DFT results

Q: What does r2SCAN+rVV10 give for ordered Mg0.75Cd0.25Te (P-4m2, No. 115)?
A: The pressure coefficient of the highest-frequency mode is 7.5 cm-1/GPa, the Gruneisen parameter of the highest phonon mode is 1.04, the lowest mode Grüneisen parameter γ_i, excluding modes below 50 cm-1 is -2.2 and the bulk modulus is 40 GPa.

Q: What does r2SCAN+rVV10 give for In2SbAs (P-4m2)?
A: The pressure coefficient of the highest-frequency mode is 6.3 cm-1/GPa, the Gruneisen parameter of the highest phonon mode is 1.63, the lowest mode Grüneisen parameter γ_i, excluding modes below 50 cm-1 is 1.1 and the bulk modulus is 52 GPa.

Task: estimate the DFT (r2SCAN) result for BaFe2Se4 (I4/m, No. 87).
Answer: pressure coefficient of the highest-frequency mode 8.2 cm-1/GPa, Gruneisen parameter of the highest phonon mode 0.72, lowest mode Grüneisen parameter γ_i, excluding modes below 50 cm-1 0.1 and bulk modulus 27 GPa

Q: What does DFT (r2SCAN) give for SrIr2B2 (Fddd, No. 70)?
A: The pressure coefficient of the highest-frequency mode is 7.4 cm-1/GPa, the Gruneisen parameter of the highest phonon mode is 1.66, the lowest mode Grüneisen parameter γ_i, excluding modes below 50 cm-1 is 0.58 and the bulk modulus is 177 GPa.

Task: estimate the DFT (r2SCAN) result for orthorhombic Ni2Ge.
Answer: pressure coefficient of the highest-frequency mode 3.2 cm-1/GPa, Gruneisen parameter of the highest phonon mode 1.96, lowest mode Grüneisen parameter γ_i, excluding modes below 50 cm-1 0.8 and bulk modulus 179 GPa

Q: What does DFT (r2SCAN) give for ZrCoSn (P-62m, No. 189)?
A: The pressure coefficient of the highest-frequency mode is 3.2 cm-1/GPa, the Gruneisen parameter of the highest phonon mode is 1.71, the lowest mode Grüneisen parameter γ_i, excluding modes below 50 cm-1 is 1.2 and the bulk modulus is 140 GPa.

Task: estimate the DFT (r2SCAN) result for Au3SnP7 (P21/m, No. 11).
Answer: pressure coefficient of the highest-frequency mode 5.1 cm-1/GPa, Gruneisen parameter of the highest phonon mode 1.04, lowest mode Grüneisen parameter γ_i, excluding modes below 50 cm-1 -0.1 and bulk modulus 94 GPa

Task: estimate the DFT (r2SCAN) result for A15 V3Si.
Answer: pressure coefficient of the highest-frequency mode 3.5 cm-1/GPa, Gruneisen parameter of the highest phonon mode 2.05, lowest mode Grüneisen parameter γ_i, excluding modes below 50 cm-1 1.16 and bulk modulus 205 GPa
Measurements on V3Si (Pm-3n) find a bulk modulus of 177 GPa.